At the PBEsol level, Rh2AgGe (space group Fm-3m) shows a lowest optical phonon at the zone centre (negative if imaginary) of 152.4 cm⁻¹.
At the r²SCAN+D3(BJ) level, Ba2ScO3Cl (space group P4/nmm) shows a lowest optical phonon at the zone centre (negative if imaginary) of 43.39 cm⁻¹, a mean electronic relative permittivity of 3.792, a long-wavelength refractive index (mean over directions) of 1.947 and a birefringence (extraordinary less ordinary index) of -0.006.
According to PBEsol, Hf2GaSb3 (space group P-4m2) (at 3 GPa) has a lowest optical phonon at the zone centre (negative if imaginary) of 82.11 cm⁻¹.
According to PET-OMat-S (machine-learned potential), TiCoGe (space group P-62m) (+3.6% biaxial strain in the (0001) plane) has a lowest optical phonon at the zone centre (negative if imaginary) of 41.84 cm⁻¹.